First-principles data

Al₂SmC₂ (P3̄m1) by DFT (r2SCAN) => ratio of the two largest principal plasma energies (smaller/larger) 1, flat-surface solar absorptance 52 %, T_vis (daylight, 200 nm thick film) 1 %, plasmonic quality factor −ε1/ε2 at 555 nm 0.00, reflectivity at 555 nm 24 %, difference in %R between polarizations (λ = 555 nm) 26 points
NbTeS₄ (Cmc2₁) by DFT (r2SCAN) => ratio of the two largest principal plasma energies (smaller/larger) 0.89, flat-surface solar absorptance 63 %, T_vis (daylight, 10 nm thick film) 47 %, plasmonic quality factor −ε1/ε2 at 633 nm 0.00, reflectivity at 633 nm 38 %, difference in %R between polarizations (λ = 633 nm) 22 points
Bi₃Sn₃Zr₁₀ (P6̄2m) by r²SCAN+rVV10 => ratio of the two largest principal plasma energies (smaller/larger) 0.36, flat-surface solar absorptance 48 %, T_vis (daylight, 10 nm thick film) 25 %, plasmonic quality factor −ε1/ε2 at 1550 nm 0.03, reflectivity at 1550 nm 64 %, difference in %R between polarizations (λ = 1550 nm) 17 points
perovskite strontium molybdate(IV) (Pm3̄m) by DFT (r2SCAN) => ratio of the two largest principal plasma energies (smaller/larger) 0.40, flat-surface solar absorptance 46 %, T_vis (daylight, 10 nm thick film) 73 %, plasmonic quality factor −ε1/ε2 at 633 nm 1.22, reflectivity at 633 nm 66 %, ⟨ε2^inter⟩ (λ = 800–2500 nm) 7.0
TiSe₇ (P2₁/m) by r²SCAN+D4 (remark: only rough, in a semimetal) => ratio of the two largest principal plasma energies (smaller/larger) 0.87
Ti₂Ba₂O₅ (P4/mmm) by DFT (r2SCAN) => ratio of the two largest principal plasma energies (smaller/larger) 1, flat-surface solar absorptance 69 %, T_vis (daylight, 10 nm thick film) 78 %, plasmonic quality factor −ε1/ε2 at 633 nm 0.00, reflectivity at 633 nm 13 %, difference in %R between polarizations (λ = 633 nm) 19 points